{"formula": "Al replacing Ge or Si at the interface between Ge and the Si(001) substrate", "case": "areal density 1.69 × 10¹⁴ cm⁻²", "xc": "HSE06", "energy of segregation from the silicon interior to the interface [eV]": -0.66, "energy of segregation from the germanium interior to the interface [eV]": 0.10, "partitioning energy (bulk Ge minus bulk Si) [eV]": -0.77}
{"formula": "fluorine at an interfacial interstitial position in the Er₃Si₅(0001)/Si(111) contact", "case": "areal density 1.3 × 10¹⁴ cm⁻²", "xc": "r²SCAN", "remark": "an idealized interface; this method failed its lab check", "energy of segregation from the silicon interior to the interface [eV]": -3.59, "impurity segregation energy (interface minus bulk Er₃Si₅) [eV]": -1.04, "partition energy ΔE_part (Er₃Si₅ − Si) [eV]": -2.55, "n-SBH shift relative to the undoped interface [eV]": -0.02}
{"formula": "As substituting for Si at the Mo(110)/4H-SiC(0001) interface", "case": "areal density 1.22 × 10¹⁴ cm⁻²", "xc": "r²SCAN", "remark": "the reference site may not be converged; a lone dopant may differ; an idealized interface; this method failed its lab check on Si and Ge", "dopant energy at the interface minus that in bulk 4H-SiC [eV]": -2.31}
{"formula": "S in place of Ge at the interface of NiGe(101) on Ge(111)", "case": "1.79×10¹⁴ per cm²", "xc": "HSE06", "remark": "an idealized interface; the same calculation in r2SCAN failed its lab check", "energy of segregation from the germanium interior to the interface [eV]": -3.01, "impurity segregation energy (interface minus bulk NiGe) [eV]": -1.68, "partition energy ΔE_part (NiGe − Ge) [eV]": -1.33}
{"formula": "As-for-Si substitution at the TiSi₂(010)/Si(001) interface, TiSi₂ in the C54 phase", "case": "areal density 0.67 × 10¹⁴ cm⁻²", "xc": "r²SCAN", "remark": "the contact is strongly strained; an idealized interface; this method failed its lab check", "energy of segregation from the silicon interior to the interface [eV]": -0.90, "dopant energy at the interface minus that in bulk C54-TiSi₂ [eV]": -0.23}
{"formula": "Ga in place of Si at the interface of Er3Si5(0001) on Si(111)", "case": "1.3×10¹⁴ per cm²", "xc": "r²SCAN", "remark": "a nearly equal site gives another shift; the reference site may not be converged; an idealized interface; this method failed its lab check", "energy of segregation from the silicon interior to the interface [eV]": -0.84, "impurity segregation energy (interface minus bulk Er₃Si₅) [eV]": 0.08, "partition energy ΔE_part (Er₃Si₅ − Si) [eV]": -0.92}
{"formula": "Sb_Ge at the GaAs/Ge(110) heterointerface", "case": "areal density 1.46 × 10¹⁴ cm⁻²", "xc": "HSE06", "energy of segregation from the germanium interior to the interface [eV]": -0.04}
{"formula": "Sb_Ge or Sb_Si at the Si₀.₅Ge₀.₅/Ge(001) heterointerface", "case": "areal density 1.55 × 10¹⁴ cm⁻²", "xc": "r²SCAN", "remark": "the alloy is an ordered stand-in", "energy of segregation from the germanium interior to the interface [eV]": -0.13, "impurity segregation energy (interface minus bulk Si₀.₅Ge₀.₅) [eV]": 0.07, "partition energy ΔE_part (Si₀.₅Ge₀.₅ − Ge) [eV]": -0.20}